Simulation summary

When Ba2Mg6ZnGa (space group R-3m) is calculated with r²SCAN, the reflectance (λ = 450 nm) is 64 %, the reflectance (λ = 550 nm) is 67 %, the reflectance (λ = 633 nm) is 66 % and the reflectance (λ = 650 nm) is 66 %.

We ran r²SCAN on Ti4PSe5 (space group C2/m) and found that its reflectance (λ = 450 nm) is 31 %, its reflectance (λ = 550 nm) is 40 %, its reflectance (λ = 633 nm) is 43 % and its reflectance (λ = 650 nm) is 43 %.

When Sc8IrPd2 (space group C2/m) is calculated with r²SCAN, the reflectance (λ = 450 nm) is 40 %, the reflectance (λ = 550 nm) is 48 %, the reflectance (λ = 633 nm) is 49 % and the reflectance (λ = 650 nm) is 50 %.

We ran r²SCAN on ScRh$_{6}$As$_{4}$ (space group P$\bar{6}$m2, hexagonal) and found that its reflectance (λ = 450 nm) is 49 %, its reflectance (λ = 550 nm) is 50 %, its reflectance (λ = 633 nm) is 50 % and its reflectance (λ = 650 nm) is 49 %.

When Fe$_{4}$Co (space group Fmmm, orthorhombic) is calculated with r²SCAN, the reflectance (λ = 450 nm) is 52 %, the reflectance (λ = 550 nm) is 53 %, the reflectance (λ = 633 nm) is 56 % and the reflectance (λ = 650 nm) is 56 %.

When Cs$_{3}$Ag$_{2}$SrBr$_{9}$ (space group P$\bar{3}$m1, trigonal) is calculated with r²SCAN+rVV10, the reflectance (λ = 450 nm) is 4 %, the reflectance (λ = 550 nm) is 3 %, the reflectance (λ = 633 nm) is 23 % and the reflectance (λ = 650 nm) is 21 %.

We ran r²SCAN on Ho$_{5}$In$_{3}$ (space group I4/mcm, tetragonal) and found that its reflectance (λ = 450 nm) is 43 %, its reflectance (λ = 550 nm) is 51 %, its reflectance (λ = 633 nm) is 49 % and its reflectance (λ = 650 nm) is 50 %.

We ran r²SCAN on Sc$_{2}$AgZn$_{2}$ (space group P4/mbm, tetragonal) and found that its reflectance (λ = 450 nm) is 61 %, its reflectance (λ = 550 nm) is 47 %, its reflectance (λ = 633 nm) is 54 % and its reflectance (λ = 650 nm) is 56 %.

When ZnGaSn$_{2}$ (space group P4/mmm, tetragonal) is calculated with r²SCAN, the reflectance (λ = 450 nm) is 89 %, the reflectance (λ = 550 nm) is 87 %, the reflectance (λ = 633 nm) is 89 % and the reflectance (λ = 650 nm) is 89 %.

We ran r²SCAN on Ru$_{3}$Pt$_{2}$ (space group C2/m, monoclinic) and found that its reflectance (λ = 450 nm) is 75 %, its reflectance (λ = 550 nm) is 78 %, its reflectance (λ = 633 nm) is 78 % and its reflectance (λ = 650 nm) is 78 %.

We ran r²SCAN on YNbGa (space group P4/nmm, tetragonal) and found that its reflectance (λ = 450 nm) is 50 %, its reflectance (λ = 550 nm) is 51 %, its reflectance (λ = 633 nm) is 53 % and its reflectance (λ = 650 nm) is 54 %.

We ran r²SCAN+rVV10 on AuSn4Se2S (space group P2/m) and found that its reflectance (λ = 450 nm) is 61 %, its reflectance (λ = 550 nm) is 59 %, its reflectance (λ = 633 nm) is 59 % and its reflectance (λ = 650 nm) is 59 %.

When Si$_{3}$C (space group P$\bar{4}$m2, tetragonal) is calculated with r²SCAN, the reflectance (λ = 450 nm) is 34 %, the reflectance (λ = 550 nm) is 30 %, the reflectance (λ = 633 nm) is 29 % and the reflectance (λ = 650 nm) is 29 %.

When Fe$_{7}$GaN$_{2}$ (space group Fm$\bar{3}$m, cubic) is calculated with r²SCAN, the reflectance (λ = 450 nm) is 45 %, the reflectance (λ = 550 nm) is 49 %, the reflectance (λ = 633 nm) is 47 % and the reflectance (λ = 650 nm) is 49 %.

We ran r²SCAN on Sr2Rh4GaSb3 (space group P-4m2) and found that its reflectance (λ = 450 nm) is 47 %, its reflectance (λ = 550 nm) is 52 %, its reflectance (λ = 633 nm) is 54 % and its reflectance (λ = 650 nm) is 55 %.

We ran r²SCAN on ZrNbAl6 (space group P4/mmm) and found that its reflectance (λ = 450 nm) is 53 %, its reflectance (λ = 550 nm) is 51 %, its reflectance (λ = 633 nm) is 49 % and its reflectance (λ = 650 nm) is 50 %.